Computed values

1. TaZrSr2O6 (I4/m, No. 87): GGA-PBEsol lowest ω_opt(Γ) (< 0 if imaginary) -49.04 1/cm
2. RuMn2Cr (Fm-3m, No. 225), at the lattice parameters of CrMn2Ni: MACE-MPA-0 (machine-learned potential) lowest ω_opt(Γ) (< 0 if imaginary) 183.9 1/cm
3. Na2CsSbO4 (I-42m, No. 121): r²SCAN lowest ω_opt(Γ) (< 0 if imaginary) 87.49 1/cm, mean electronic dielectric constant ε∞ 2.795, mean long-wavelength refractive index 1.672, Δn (ne − no) 0.013
4. ordered AlP0.25Sb0.75 (I-42m, No. 121): r²SCAN lowest ω_opt(Γ) (< 0 if imaginary) 81.67 1/cm